{"formula": "Li2CrMoS4 (lithium chromium molybdenum sulfide)", "sg": "P2/m, no. 10", "xc": "r2SCAN", "magnetic moment [μB per formula unit]": 6.0}
{"formula": "PrOs2Si2 (praseodymium osmium silicide)", "sg": "I4/mmm, no. 139", "xc": "r2SCAN", "remark": "4f moments left out", "magnetic moment [μB per formula unit]": 0.00}
{"formula": "Ca2CoC4", "sg": "Ibam", "xc": "r2SCAN", "magnetic moment [μB per formula unit]": 0.00}
{"formula": "ZnCoS2 (zinc cobalt sulfide)", "sg": "I-42d, no. 122", "xc": "r²SCAN+rVV10", "magnetic moment [μB per formula unit]": 0.00}
{"formula": "BaFe2PbO6 (barium iron lead oxide)", "sg": "P4/mmm, no. 123", "xc": "MS2", "magnetic moment [μB per formula unit]": 7.35}
{"formula": "Hf4Bi3Te (hafnium bismuth telluride)", "sg": "Pmmn, no. 59", "xc": "r2SCAN", "magnetic moment [μB per formula unit]": 0.00}
{"formula": "PbSn2As2 (lead tin arsenide)", "sg": "R-3m, no. 166", "xc": "optB86b-vdW", "magnetic moment [μB per formula unit]": 0.00}
{"formula": "CuCrSe2", "sg": "R3m", "xc": "PBE", "remark": "other calculations of this phase find no net moment", "magnetic moment [μB per formula unit]": 3.00}
{"formula": "RbBi5Nb4O18 (rubidium bismuth niobium oxide)", "sg": "Cm, no. 8", "xc": "r²SCAN+rVV10", "magnetic moment [μB per formula unit]": 0.00}
{"formula": "CdInSbTe", "sg": "Pmn21", "xc": "r²SCAN+rVV10", "magnetic moment [μB per formula unit]": 0.00}
{"formula": "Ag3TeBr", "sg": "P2_13, no. 198", "xc": "r²SCAN+rVV10", "magnetic moment [μB per formula unit]": 0.00}
{"formula": "Ta-Ni-Co compound TaNiCo2", "sg": "P4/mmm, no. 123", "xc": "SOGGA11", "magnetic moment [μB per formula unit]": 0.71}